First-principles data

Task: estimate the r²SCAN result for the ytterbium ruthenium oxide Yb5Ru2O12 (C2/m, no. 12).
Answer: unit-cell volume (38 atoms) 478.0 Å³

Q: What does PBE+D3(BJ) give for CuSb2GaSe5 (P3m1, no. 156)?
A: The unit-cell volume is 200.8 Å³ and the number of atoms in the cell is 9.

Q: What does GGA-PBEsol give for Cr3Hf3As2P (P-6, no. 174)?
A: The unit-cell volume (9 atoms) is 132.0 Å³.

Q: What does LAK give for B1 CdO?
A: The unit-cell volume is 108.8 Å³ and the number of atoms in the cell is 8.

Task: estimate the r2SCAN+rVV10 result for tsumoite (BiTe).
Answer: unit-cell volume (12 atoms) 419.2 Å³ and volume per atom 34.93 Å³

Task: estimate the BEEF-vdW result for Ba2AgTl4Al3 intermetallic (P-4m2, no. 115).
Answer: unit-cell volume 293.0 Å³ and number of atoms in the cell 10

Task: estimate the HSE12s result for SrGeNb2O8 (C2/m, no. 12).
Answer: unit-cell volume (Z = 2) 361.9 Å³ and volume per atom 15.08 Å³

Task: estimate the r²SCAN result for the scandium palladium germanide ScPdGe (P-6m2, no. 187).
Answer: unit-cell volume 51.81 Å³ and number of formula units Z 1

Task: estimate the r2SCANh result for Cs2AgBiBr6 (Fm-3m).
Answer: unit-cell volume 1457 Å³, number of formula units Z 4 and volume per atom 36.42 Å³

Q: What does HSE give for Ti3Cu3SiGe2 (P-62m)?
A: The unit-cell volume (Z = 1) is 127.2 Å³.

Q: What does GGA-PBEsol give for PbCdSn2Se2S2 (C2/m)?
A: The unit-cell volume (Z = 2) is 394.9 Å³.

Task: estimate the r²SCAN result for Hf2RuAl3 intermetallic (P6_3/mmc, no. 194).
Answer: unit-cell volume (12 atoms) 200.2 Å³

Q: What does PET-OMAD-S (machine-learned potential) give for alpha-NiS (P6_3/mmc, no. 194)?
A: The unit-cell volume (Z = 2) is 50.96 Å³ and the volume per atom is 12.74 Å³.

Task: estimate the CHGNet 0.3.0 (machine-learned potential) result for Ag (Fm-3m).
Answer: unit-cell volume (4 atoms) 71.94 Å³

Q: What does PET-OMat-S (machine-learned potential) give for GaAl2Cd3As3Se3 (Cm, no. 8)?
A: The unit-cell volume is 632.8 Å³ and the number of atoms in the cell is 24.

Q: What does GGA-PBEsol give for the barium titanium gallium oxide BaTi2GaO6 (Cm, no. 8)?
A: The unit-cell volume is 228.6 Å³ and the number of atoms in the cell is 20.